Calculated properties

SrCl2·2H2O in C2/c was studied in r2SCAN+rVV10, where its energy above hull equals 0.0 meV/atom, its cohesive energy equals 3.90 eV/atom and its density equals 2.75 g/cm³. Experiment gives SrCl2·2H2O (C2/c) a density of 2.6715 g/cm³ (298 K).

Within r2SCAN + SOC, SnV4Te8 in F-43m is found to have a magnetic anisotropy constant of 0.22 MJ/m³, a magnetic anisotropy energy of 0.12 meV per magnetic atom, a magnetic anisotropy field of 2.2 T, a magnetic hardness parameter of 2.08, a bound on the energy product of 13 kJ/m³ and a spin magnetisation of 0.25 T.